First-principles data

Within HSE06+D3, ZrSnSe4 (P2/c) is found to have a unit cell volume of 322.1 Å³ and a number of formula units Z of 2.

Within r2SCAN meta-GGA, Ga2Mg6Ca3Sr (R3m) is found to have a unit cell volume (hexagonal axes) of 951.7 Å³, a number of atoms in the cell of 36 and a volume per atom of 26.44 Å³.

Ga2BeS4 (I-42m) was studied in r2SCAN meta-GGA, where its unit cell volume equals 270.1 Å³, its number of atoms in the cell equals 14 and its volume per atom equals 19.29 Å³.

Ra4As3PH4 (R3m) was studied in TM, where its unit cell volume (hexagonal axes, Z = 3) equals 988.1 Å³ and its volume per atom equals 27.45 Å³.

Within r2SCAN+rVV10, BaCaSe2 (R3m) is found to have a unit cell volume (hexagonal axes, 12 atoms) of 366.4 Å³.

AgPt2Ru3 (Cm) was studied in SevenNet-0 (machine-learned potential), where its unit cell volume equals 184.2 Å³ and its number of atoms in the cell equals 12.

Hg3SeTe2 (I-4m2) was studied in r2SCAN+D3(BJ)-ATM, where its unit cell volume (12 atoms) equals 395.9 Å³.

RuTiHf2N4 (Pmmm) was studied in PET-OMat-S (machine-learned potential), where its unit cell volume equals 86.46 Å³ and its number of formula units Z equals 1.

Within r2SCAN+rVV10, Sr3Li4Ge2Sb2 (Immm) is found to have a unit cell volume of 535.5 Å³ and a number of atoms in the cell of 22.

Within r2SCAN+U, CoLa2LiO6 (R-3) is found to have a unit cell volume (hexagonal axes, Z = 3) of 335.1 Å³.

Within r2SCAN+rVV10, LaSeS5 (P1) is found to have a unit cell volume of 368.2 Å³, a number of atoms in the cell of 14 and a volume per atom of 26.30 Å³.

Within r2SCAN+rVV10, K4Pa3PuTe8 (R-3m) is found to have a unit cell volume (hexagonal axes, 48 atoms) of 1717 Å³.